Calculated properties

Hf₄ZrSe₈Te₂ [P3m1, no. 156] by rev-vdW-DF2 → unit cell volume (15 atoms) 388.7 Å³
Cu₂ZnSiS₄ [Pmn2₁, no. 31] by HSE06+D3 → unit cell volume 281.0 Å³, number of formula units Z 2, volume per atom 17.56 Å³
C₉H₄Cl₆O₄ [P2₁, no. 4] by r2SCAN+rVV10 → unit cell volume 665.6 Å³, number of formula units Z 2
La₃MoAs₅ [Pcca, no. 54] by r2SCAN+rVV10 → unit cell volume 941.8 Å³, number of atoms in the cell 36, volume per atom 26.16 Å³
HfAuCuAl [F4̄3m, no. 216] by HISS → unit cell volume 262.3 Å³, number of atoms in the cell 16
Ba5Sb2O2 [C2/m] by hybrid DFT (HSE06) → unit cell volume 615.8 Å³, number of atoms in the cell 18
Au2AlAsS4 [P1] by MACE-MPA-0+D3(BJ) (machine-learned potential) → unit cell volume (8 atoms) 179.0 Å³
TiNbMoAl [P4mm] by optB88-vdW → unit cell volume 66.40 Å³, number of formula units Z 1
Cd₂SO [P4/mmm, no. 123] by DFT (PBEsol) → unit cell volume 66.05 Å³, number of atoms in the cell 4
CaCdO₂ [R3̄m, no. 166] by DFT (PBEsol) → unit cell volume (hexagonal axes, 12 atoms) 157.6 Å³, volume per atom 13.13 Å³
CuGeP₂ [Ama2, no. 40] by DFT (r2SCAN) → unit cell volume (32 atoms) 593.3 Å³
wurtzite CdS by HSE06+D3 → unit cell volume 98.08 Å³, number of formula units Z 2, volume per atom 24.52 Å³
Zn₂Sn₃O₈ [P6₃mc, no. 186] by hybrid DFT (HSE06) → unit cell volume 316.2 Å³, number of atoms in the cell 26
Sm₁₆OsZn₇Sb₃₂ [I4̄2m, no. 121] by r2SCAN+rVV10 → unit cell volume (112 atoms) 2980 Å³, volume per atom 26.61 Å³
ThSn4 [P4/mmm] by DFT (r2SCAN) → unit cell volume (Z = 2) 275.7 Å³
ZrHf₂TaSi₄ [Pmmm, no. 47] by DFT (PBEsol) → unit cell volume (Z = 1) 134.0 Å³, volume per atom 16.75 Å³
LiGd₂RuO₆ [P2₁/c, no. 14] by DFT (r2SCAN) → unit cell volume (20 atoms) 230.6 Å³
LiNiCdIn [F4̄3m, no. 216] by DFT (r2SCAN) → unit cell volume 252.3 Å³, number of atoms in the cell 16
CoPSe [Pbca] by r2SCAN+rVV10 → unit cell volume (24 atoms) 349.7 Å³
Zn₅S₄Se [Cm, no. 8] by DFT (r2SCAN) → unit cell volume 402.8 Å³, number of formula units Z 2, volume per atom 20.14 Å³
Zn2SnO4 [P4122] by DFT (r2SCAN) → unit cell volume 324.8 Å³, number of formula units Z 4
Ge₅SeTe₄ [R3m, no. 160] by DFT (PBEsol) → unit cell volume (hexagonal axes) 874.1 Å³, number of formula units Z 3
MoSi2-type Au₂Al by DFT (r2SCAN) → unit cell volume (Z = 2) 98.33 Å³
stannite CuZn2GaSe4 [I-42m] by hybrid DFT (HSE06) → unit cell volume (Z = 2) 362.6 Å³, volume per atom 22.66 Å³
VSe2 [R3m] by HSE06+D3 → unit cell volume (hexagonal axes) 183.4 Å³, number of formula units Z 3
Sr₃CdPtO₆ [R3̄c, no. 167] by MACE-MPA-0 (machine-learned potential) → unit cell volume (hexagonal axes) 977.1 Å³, number of formula units Z 6, volume per atom 14.80 Å³
Pb2VO2(SeO3)2Cl [P21] by vdW-DF3-opt2 → unit cell volume (Z = 2) 437.9 Å³
CsMnCl₃ [R3̄m, no. 166] by r2SCAN+rVV10 → unit cell volume (hexagonal axes) 1213 Å³, number of atoms in the cell 45
B₂AsP [Pmc2₁, no. 26] by DFT (r2SCAN) → unit cell volume (Z = 2) 101.0 Å³
KBiCl₂F₆ [P6₃/mmc, no. 194] by DFT (r2SCAN) → unit cell volume 408.0 Å³, number of formula units Z 2
SrPd₂In₅ [Immm, no. 71] by HSE03 → unit cell volume (Z = 2) 380.7 Å³, volume per atom 23.79 Å³
TiTaVN₃ [C2, no. 5] by DFT (r2SCAN) → unit cell volume 116.6 Å³, number of formula units Z 2